DFT results

compound & space group & system & method & remark & result \\
\hline
C$_{20}$H$_{18}$N$_{8}$NiS$_{4}$ & P$\bar{1}$, no. 2 & - & HSE06 & - & calculated energy gap 2.1 eV \\
infinite-layer CuSrO$_{2}$ & P4/mmm, no. 123 & - & HSE06 & - & high-frequency dielectric constant 4.90; refractive index 2.21; birefringence 0.447; reflectance in the transparent region below the gap 0.143; α$_{el}$ 7.10 Å³ per formula unit \\
TaNb2CN2 & P-3m1 & - & TPSS & - & mean density of states in a window of roughly ±0.2 eV centred on E$_{F}$ 0.428 states/eV per atom \\
In$_{4}$Pt$_{3}$PdSr$_{2}$ & P$\bar{4}$m2, no. 115 & - & r2SCAN & - & calculated energy gap 0.0 eV \\
GaEu$_{2}$I & P2$_{1}$/m, no. 11 & - & r2SCAN+rVV10 & - & main component V$_{zz}$ of the EFG tensor at Ga -2.08 ×10²¹ V/m²; EFG asymmetry (Ga) 0.94; Ga quadrupolar coupling magnitude 8.61 MHz; Ga NQR frequency ν$_{NQR}$ (highest line) 4.89 MHz; main component V$_{zz}$ of the EFG tensor at I 3.67 ×10²¹ V/m²; EFG asymmetry (I) 0.27 \\
Hf$_{2}$ScN$_{2}$ & Immm, no. 71 & - & r2SCAN & - & product of resistivity and electron mean free path along the least favourable axis 17.7 ×10⁻¹⁶ Ω m² \\
CrNiCl$_{6}$ & P$\bar{3}$1m, no. 162 & - & r2SCAN+U+rVV10 & - & main component V$_{zz}$ of the EFG tensor at Ni 0.07 ×10²¹ V/m²; EFG asymmetry (Ni) 0.00; Ni quadrupolar coupling magnitude 0.292 MHz; Ni NQR frequency ν$_{NQR}$ (highest line) 0.146 MHz; main component V$_{zz}$ of the EFG tensor at Cr -1.40 ×10²¹ V/m²; EFG asymmetry (Cr) 0.00 \\
TaPtAl & F-43m & - & r2SCAN+SOC & The undoped crystal's own electrons and holes change the coefficient by 10 μV/K or more up to 10¹⁸ per cm³ at 600 K and up to 10¹⁹ at 900 K, and the second set's often at heavier doping and lower temperature too. Those values hang on the gap, and on giving electrons and holes the same relaxation time. HSE06 gives these bands a gap of 1.12 eV & 600 K thermoelectric power (TEP) without doping -124 μV K⁻¹; 900 K thermoelectric power (TEP) without doping -85 μV K⁻¹ \\
Al$_{7}$Ni$_{3}$Pt$_{2}$Ir$_{2}$ & P4/mmm, no. 123 & - & PBEsol & - & compression modulus 202 GPa \\
Ba$_{4}$Zn$_{2}$SbAsBi$_{2}$ & Cm, no. 8 & - & PET-OMAD-S (machine-learned potential) & - & G$_{Hill}$ 15.66 GPa; VRH Young's modulus 39.35 GPa; ν$_{H}$ 0.256; longitudinal wave speed c$_{L}$ in a polycrystal 2.814 km s⁻¹; polycrystalline shear wave velocity 1.612 km s⁻¹; elastic Debye temperature θ$_{D}$ 162.0 K \\
Zn$_{2}$PdBa & R$\bar{3}$m, no. 166 & +2.4% isotropic strain within the (0001) plane & PBEsol & - & min. optical phonon freq. at Γ (imag. as negative) 50.18 cm-1 \\
BeZnGe$_{2}$N$_{4}$ (110) surface & I$\bar{4}$, no. 82 & N termination above BeGe, from the bulk band edges & HSE06 & - & surface EA 3.3 eV \\
In$_{2}$MnTl$_{2}$Cl$_{6}$ & C2/m, no. 12 & - & r2SCAN+U+rVV10 & - & main component V$_{zz}$ of the EFG tensor at Tl 5.82 ×10²¹ V/m²; EFG asymmetry (Tl) 0.11; main component V$_{zz}$ of the EFG tensor at Mn -0.32 ×10²¹ V/m²; EFG asymmetry (Mn) 0.13; Mn quadrupolar coupling magnitude 2.55 MHz; Mn NQR frequency ν$_{NQR}$ (highest line) 0.762 MHz \\
TlTeF$_{5}$ & Pnma, no. 62 & - & r2SCAN+rVV10 & - & 6s orbital population per Tl atom (occupied states) 1.9; occupied Tl 6s band center relative to the valence band maximum -1.58 eV; 6p orbital population per Tl atom (occupied states) 0.4; occupied Tl 6p band center relative to the valence band maximum -3.47 eV; 5s orbital population per Te atom (occupied states) 1.6; occupied Te 5s band center relative to the valence band maximum -7.88 eV \\
Y$_{6}$Sb$_{2}$TeSe$_{3}$ & C2/m, no. 12 & - & r2SCAN+rVV10 & - & position of the reflectivity dip 620 nm; reflectivity at the dip wavelength 23 % \\
OsTl$_{2}$Br$_{2}$Cl$_{4}$ & C2/m, no. 12 & - & HSE06 & - & calculated energy gap 1.4 eV \\